First-principles data

PET-OMat-S (machine-learned potential) gives NaAgBaCoV2O8 [P3m1] a unit cell volume of 199.1 Å³ and a number of formula units Z of 1.

optB88-vdW predicts that TaMo3N4 [P-3m1] has a unit cell volume of 83.10 Å³, a number of formula units Z of 1 and a volume per atom of 10.39 Å³.

LDA gives In8TeS3Se4 [P3m1] a unit cell volume of 450.4 Å³ and a number of formula units Z of 1.

r²SCAN gives PdBeAs [P4/nmm] a unit cell volume of 84.72 Å³ and a number of formula units Z of 2.

PBE+U predicts that GdNi9Ge2 [I41/amd] has a unit cell volume (48 atoms) of 613.9 Å³ and a volume per atom of 12.79 Å³.

r²SCAN predicts that Cs8Zn3BeTi4O16 [I-4] has a unit cell volume of 1180 Å³ and a number of formula units Z of 2.

PBE+D3(BJ) gives SnCdO2 [P21/m] a unit cell volume of 137.0 Å³ and a number of formula units Z of 2.

LDA predicts that BaSrPb2O6 [P4/mmm] has a unit cell volume of 148.4 Å³, a number of atoms in the cell of 10 and a volume per atom of 14.84 Å³.

rev-vdW-DF2 predicts that ZnS2C2Se6F6 [R-3] has a unit cell volume (hexagonal axes, Z = 3) of 1022 Å³.

PBEsol gives InSb2AlP3As [Amm2] a unit cell volume of 376.3 Å³ and a number of atoms in the cell of 16.

HSE06 predicts that RbK2Tl3I6 [C2/m] has a unit cell volume of 1115 Å³ and a number of atoms in the cell of 24.

HSE06 predicts that V2CGe [R-3m] has a unit cell volume (hexagonal axes) of 141.7 Å³ and a number of atoms in the cell of 12.